Calculated properties

| Formula | Space group | Functional | Remark | Bulk/shear modulus ratio | Longitudinal sound velocity [km s⁻¹] | Transverse sound velocity [km s⁻¹] | Mean sound velocity vm [km s⁻¹] | ΘD [K] | κ_min [W/mK] |
|---|---|---|---|---|---|---|---|---|---|
| tetragonal Sr₄GaBi₄ | P4₂/nmc | r2SCAN+rVV10 | metallic, and in good metals electrons carry most of the heat | 2.42 | 2.87 | 1.48 | 1.66 | 150 | 0.30 |